r2SCAN gives tetragonal CaSc₂Mg [P4mm] an Im ε_inter at ħω = 0.5 eV of 62, an Im ε_inter at ħω = 0.75 eV of 44, an Im ε_inter at ħω = 1 eV of 26, an Im ε_inter at ħω = 1.25 eV of 24, an Im ε_inter at ħω = 1.5 eV of 21 and an Im ε_inter at ħω = 2 eV of 15.

r2SCAN predicts that VMn2Ga5 [I4/mmm] has an Im ε_inter at ħω = 3 eV of 17 and an Im ε_inter at ħω = 5 eV of 15.

r2SCAN gives TaMo3 [P21/m] an Im ε_inter at ħω = 0.5 eV of 73, an Im ε_inter at ħω = 0.75 eV of 47, an Im ε_inter at ħω = 1 eV of 40, an Im ε_inter at ħω = 1.25 eV of 39, an Im ε_inter at ħω = 1.5 eV of 34 and an Im ε_inter at ħω = 2 eV of 27.

r2SCAN gives rhombohedral MgTi₂Pd₄Zn [R-3m] an Im ε_inter at ħω = 3 eV of 11 and an Im ε_inter at ħω = 5 eV of 6.7.

r2SCAN predicts that tetragonal Ac₂Pt₃GaSi₄ [P-4m2] has an Im ε_inter at ħω = 0.5 eV of 75, an Im ε_inter at ħω = 0.75 eV of 31, an Im ε_inter at ħω = 1 eV of 19, an Im ε_inter at ħω = 1.25 eV of 20, an Im ε_inter at ħω = 1.5 eV of 18 and an Im ε_inter at ħω = 2 eV of 15.

r2SCAN predicts that orthorhombic CaLa₃Au₂ [Pmc2₁] has an Im ε_inter at ħω = 3 eV of 6.7 and an Im ε_inter at ħω = 5 eV of 5.6.

r2SCAN gives orthorhombic CaCuZn [Pnma] an Im ε_inter at ħω = 3 eV of 6.1 and an Im ε_inter at ħω = 5 eV of 3.6.

r2SCAN gives trigonal Li₂Ba₃PaO₆ [P-3m1] an Im ε_inter at ħω = 3 eV of 0.73 and an Im ε_inter at ħω = 5 eV of 1.4.

r2SCAN gives monoclinic Sr₂Ru₂P₂N [C2/m] an Im ε_inter at ħω = 0.5 eV of 30, an Im ε_inter at ħω = 0.75 eV of 25, an Im ε_inter at ħω = 1 eV of 21, an Im ε_inter at ħω = 1.25 eV of 19, an Im ε_inter at ħω = 1.5 eV of 16 and an Im ε_inter at ħω = 2 eV of 13.

r2SCAN gives orthorhombic La₃Ni₂Ge₃ [Cmcm] an Im ε_inter at ħω = 0.5 eV of 38, an Im ε_inter at ħω = 0.75 eV of 39, an Im ε_inter at ħω = 1 eV of 25, an Im ε_inter at ħω = 1.25 eV of 21, an Im ε_inter at ħω = 1.5 eV of 19 and an Im ε_inter at ħω = 2 eV of 15.

r2SCAN predicts that Fe5Co2 [R-3m] has an Im ε_inter at ħω = 0.5 eV of 31, an Im ε_inter at ħω = 0.75 eV of 27, an Im ε_inter at ħω = 1 eV of 28, an Im ε_inter at ħω = 1.25 eV of 23, an Im ε_inter at ħω = 1.5 eV of 21 and an Im ε_inter at ħω = 2 eV of 18.

r2SCAN predicts that orthorhombic Ir₂ZnB [Cmcm] has an Im ε_inter at ħω = 0.5 eV of 36, an Im ε_inter at ħω = 0.75 eV of 29, an Im ε_inter at ħω = 1 eV of 19, an Im ε_inter at ħω = 1.25 eV of 13, an Im ε_inter at ħω = 1.5 eV of 11 and an Im ε_inter at ħω = 2 eV of 14.

r2SCAN gives hexagonal Sc₂BiAs [P6₃/mmc] an Im ε_inter at ħω = 0.5 eV of 11, an Im ε_inter at ħω = 0.75 eV of 16, an Im ε_inter at ħω = 1 eV of 15, an Im ε_inter at ħω = 1.25 eV of 11, an Im ε_inter at ħω = 1.5 eV of 11 and an Im ε_inter at ħω = 2 eV of 14.

r2SCAN predicts that tetragonal LaPtAl₂Si [I4mm] has an Im ε_inter at ħω = 3 eV of 15 and an Im ε_inter at ħω = 5 eV of 8.6.

r²SCAN+rVV10 predicts that trigonal Cm₂SiAt₂ [P-3m1] has an Im ε_inter at ħω = 3 eV of 4.6 and an Im ε_inter at ħω = 5 eV of 8.9.

r2SCAN gives TiRhIr6 [Fm-3m] an Im ε_inter at ħω = 3 eV of 23 and an Im ε_inter at ħω = 5 eV of 8.1.

r2SCAN gives hexagonal Ba₅Rh₃ [P6₃/mcm] an Im ε_inter at ħω = 3 eV of 10 and an Im ε_inter at ħω = 5 eV of 3.1.

r2SCAN gives monoclinic Y₂SnGe [P2₁/m] an Im ε_inter at ħω = 0.5 eV of 13, an Im ε_inter at ħω = 0.75 eV of 23, an Im ε_inter at ħω = 1 eV of 25, an Im ε_inter at ħω = 1.25 eV of 16, an Im ε_inter at ħω = 1.5 eV of 13 and an Im ε_inter at ħω = 2 eV of 14.

r2SCAN predicts that orthorhombic LaMgGa₂ [Pnma] has an Im ε_inter at ħω = 0.5 eV of 47, an Im ε_inter at ħω = 0.75 eV of 29, an Im ε_inter at ħω = 1 eV of 19, an Im ε_inter at ħω = 1.25 eV of 21, an Im ε_inter at ħω = 1.5 eV of 19 and an Im ε_inter at ħω = 2 eV of 21.

r2SCAN predicts that Ca2Ag4Ga3Al [P-4m2] has an Im ε_inter at ħω = 0.5 eV of 55, an Im ε_inter at ħω = 0.75 eV of 37, an Im ε_inter at ħω = 1 eV of 22, an Im ε_inter at ħω = 1.25 eV of 19, an Im ε_inter at ħω = 1.5 eV of 15 and an Im ε_inter at ħω = 2 eV of 11.

r2SCAN predicts that LaAgAl2 [R-3m] has an Im ε_inter at ħω = 0.5 eV of 81, an Im ε_inter at ħω = 0.75 eV of 44, an Im ε_inter at ħω = 1 eV of 32, an Im ε_inter at ħω = 1.25 eV of 27, an Im ε_inter at ħω = 1.5 eV of 31 and an Im ε_inter at ħω = 2 eV of 25.

r2SCAN gives tetragonal Sr₂Pd₃PtSb₄ [P-4m2] an Im ε_inter at ħω = 0.5 eV of 91, an Im ε_inter at ħω = 0.75 eV of 46, an Im ε_inter at ħω = 1 eV of 30, an Im ε_inter at ħω = 1.25 eV of 21, an Im ε_inter at ħω = 1.5 eV of 14 and an Im ε_inter at ħω = 2 eV of 7.8.

r2SCAN gives hexagonal Ti₄AuGeN₂ [P-6m2] an Im ε_inter at ħω = 0.5 eV of 67, an Im ε_inter at ħω = 0.75 eV of 49, an Im ε_inter at ħω = 1 eV of 59, an Im ε_inter at ħω = 1.25 eV of 36, an Im ε_inter at ħω = 1.5 eV of 28 and an Im ε_inter at ħω = 2 eV of 19.

r2SCAN predicts that tetragonal Ba₄Zn₃In [I4/mmm] has an Im ε_inter at ħω = 0.5 eV of 57, an Im ε_inter at ħω = 0.75 eV of 34, an Im ε_inter at ħω = 1 eV of 25, an Im ε_inter at ħω = 1.25 eV of 19, an Im ε_inter at ħω = 1.5 eV of 13 and an Im ε_inter at ħω = 2 eV of 13.